Compound & Method & Remark & Result \\
\hline
PtIn$_{2}$ contact on Si (001) & r2SCAN with HSE06 band edges & this method failed its lab check & electron Schottky barrier 0.73 eV; hole Schottky barrier 0.39 eV \\
P63/mmc Sr(0001) on Fm-3m KF(100) & r2SCAN+rVV10 with HSE06 band edges & this method failed a lab check: a barrier's change between two metals on one substrate & electron Schottky barrier 0.519 eV; hole Schottky barrier 7.88 eV \\
Pd (001) coating on BaSO$_{4}$ (001) & r2SCAN+rVV10 with HSE06 band edges & - & electron Schottky barrier 4.50 eV \\
Pm-3m TmAu(111) on P-3m1 SrMg2As2(0001) & r2SCAN+rVV10 with HSE06 band edges & this method failed a lab check: a barrier's change between two metals on one substrate; 4f levels left out & electron Schottky barrier 0.59 eV; hole Schottky barrier 1.27 eV \\